formula; space group; system; measured; method; result
Sc3MgC; No. 12; -; -; r2SCAN; "ΔE_hull 60 meV/atom; cohesive energy per atom 4.62 eV/atom; Fermi-level density of states 0.62 per eV per atom; unrenormalized Sommerfeld coefficient γ_0 7.35 mJ/(mol K²); density 2.83 g/cc"
WMoGe4; -; (110) slab, about 9 Å thick; -; PBEsol+DMFT; Sommerfeld constant 8.274 mJ/(mol K²)
Ti4IrPd3; No. 123; -; -; r2SCAN; "ΔE_hull 30 meV/atom; cohesive energy per atom 5.42 eV/atom; Fermi-level density of states 0.79 per eV per atom; unrenormalized Sommerfeld coefficient γ_0 14.96 mJ/(mol K²); density 9.51 g/cc; DFT+SOC formation energy -0.646 eV/atom"
Fe2TaIn; No. 225; -; -; r2SCAN; "ΔE_hull 101 meV/atom; cohesive energy per atom 4.88 eV/atom; Fermi-level density of states 0.36 per eV per atom; unrenormalized Sommerfeld coefficient γ_0 3.36 mJ/(mol K²); density 11.27 g/cc; DFT+SOC formation energy 0.037 eV/atom"
MgZr2Co2; No. 71; -; -; r2SCAN; "ΔE_hull 144 meV/atom; cohesive energy per atom 4.62 eV/atom; Fermi-level density of states 0.57 per eV per atom; unrenormalized Sommerfeld coefficient γ_0 6.65 mJ/(mol K²); density 6.36 g/cc"
Sc4Pd2Al; No. 166; -; -; PBEsol+DMFT; Sommerfeld constant 17.290 mJ/(mol K²)
Pt4Ag2Au5; No. 2; -; -; r2SCAN; "ΔE_hull 21 meV/atom; cohesive energy per atom 4.16 eV/atom; Fermi-level density of states 0.38 per eV per atom; unrenormalized Sommerfeld coefficient γ_0 9.8 mJ/(mol K²); density 18.04 g/cc; DFT+SOC formation energy -0.016 eV/atom"
NiRhCu; P3m1; -; -; r2SCAN; "ΔE_hull 56 meV/atom; cohesive energy per atom 4.61 eV/atom; Fermi-level density of states 0.65 per eV per atom; unrenormalized Sommerfeld coefficient γ_0 4.62 mJ/(mol K²); density 10.23 g/cc"
Mn2Pt9In; No. 123; -; -; r2SCAN; "ΔE_hull 4 meV/atom; cohesive energy per atom 5.48 eV/atom; Fermi-level density of states 0.78 per eV per atom; unrenormalized Sommerfeld coefficient γ_0 22.1 mJ/(mol K²); density 17.84 g/cc; DFT+SOC formation energy -0.456 eV/atom"
Hg3AsS4Br; P63mc; -; -; r2SCAN; "Cv (T = 50 K) 99.9 J/(mol K); Cv (T = 100 K) 149.4 J/(mol K); Cv (T = 200 K) 195.3 J/(mol K); Cv (T = 298 K) 209.7 J/(mol K); Cv (T = 600 K) 220.5 J/(mol K); Cv (T = 1000 K) 223.2 J/(mol K)"
chalcopyrite copper thiogallate (CuGaS2); -; -; linear thermal expansion coefficient 7.7 10⁻⁶/K, heat capacity 89.2 J/(mol K) (single crystal); PET-OMAD-S (machine-learned potential); "average linear thermal expansion coefficient at 300 K 7.686 ×10⁻⁶ K⁻¹; Grüneisen γ(300 K) 0.939; heat capacity at 300 K under constant pressure 90.40 J/(mol K); entropy at 298.15 K 119.88 J/(mol K)"
Nb5Ni; No. 65; -; -; r2SCAN; "ΔE_hull 110 meV/atom; cohesive energy per atom 6.11 eV/atom; Fermi-level density of states 0.80 per eV per atom; unrenormalized Sommerfeld coefficient γ_0 11.34 mJ/(mol K²); density 8.59 g/cc"
LaCdTl; No. 194; -; -; r2SCAN; "ΔE_hull 57 meV/atom; cohesive energy per atom 2.83 eV/atom; Fermi-level density of states 0.49 per eV per atom; unrenormalized Sommerfeld coefficient γ_0 3.45 mJ/(mol K²); density 8.91 g/cc; DFT+SOC formation energy -0.503 eV/atom"
BaRhS2; No. 63; -; -; r2SCAN+rVV10; "ΔE_hull 112 meV/atom; cohesive energy per atom 4.96 eV/atom; Fermi-level density of states 0.46 per eV per atom; unrenormalized Sommerfeld coefficient γ_0 4.32 mJ/(mol K²); density 5.17 g/cc"
ZrTi3N4; No. 65; -; -; r2SCAN, harmonic; "upper-to-lower edge frequency ratio of the lowest phonon band gap (r2SCAN, 1 if no gap) 1.45; zero-point energy E_ZP from r2SCAN phonons 68.7 meV/atom; vibrational entropy S_vib at 298 K (r2SCAN) 134.4 J/(mol K)"
NiNb2S4Se2; No. 12; +2.4% shear strain between [001] and [010]; -; PBEsol+DMFT; Sommerfeld constant 4.608 mJ/(mol K²)